formula, space group, system, functional, remark, result
RuMn, R-3m, on the lattice of NiMn, DFT (r2SCAN), -, min. optical phonon freq. at Γ (imag. as negative) -111.6 1/cm
beta-gallium(III) selenide, Cc, "neutral Se vacancy defect (Vac(Se)), in the selenium-rich limit", DFT (r2SCAN), -, energy of formation 1.7 eV
tin arsenide Sn3As4, P-43m, -, r2SCAN and r2SCAN+rVV10, -, ε(0) 17
sodium lithium protactinium chloride NaLiPaCl6, P-31c, -, r2SCAN+rVV10, -, total magnetic moment per atom 0.1 μB per atom
AgInSeS, Cc, T = 300 K, r2SCAN+rVV10, -, lattice thermal conductivity (κl) along [100] 0.48 W m-1 K-1; κL along b 0.42 W m-1 K-1; LTC along the c-axis 0.56 W m-1 K-1
RbBiHgF6, P312, -, DFT (r2SCAN), -, valence-band hole effective mass within the ab plane 6.3 mₑ
vanadium(II) bromide, P-3m1, -, evGW0@r2SCAN, -, computed energy gap 4.3 eV
scandium titanium nitride Sc4TiN5, I4/mmm, -, DFT (r2SCAN), -, ε′(633 nm) 6.4; Im(ε) at 633 nm 1.8
Cd4ZnS5, R3m, "Cd vacancy, site 3a at 0 0 0.2", r2SCAN with HSE06 band edges, further charges may be stable, number of unpaired electrons in the +4 charge state 0.00; number of unpaired electrons in the +2 charge state 0.00; number of unpaired electrons in the -1 charge state 1; number of unpaired electrons in the -2 charge state 0.00
Ca2Pd5Zn2Sb, P4/mbm, -, DFT (r2SCAN), -, mean Bader charge on calcium atoms 1.40 e; mean Bader charge on palladium atoms -0.63 e; mean Bader charge on zinc atoms 0.17 e; mean Bader charge on antimony atoms 0.04 e
amorphous Ga0.9Hf0.1O1.13N0.28/In2AsP insulator-semiconductor interface, -, -, r2SCAN with hybrid band edges, a learned potential made the glass; this method failed its lab check, conduction band offset of the insulator with respect to the semiconductor 1.243 eV; valence band offset of the semiconductor with respect to the insulator 1.94 eV
ScTaP, Pnma, at 600 K, DFT (r2SCAN), -, median heat-carrier MFP 39 nm; median velocity of the phonons responsible for heat conduction 3.1 km/s; thermal-conductivity-weighted median phonon lifetime 10 ps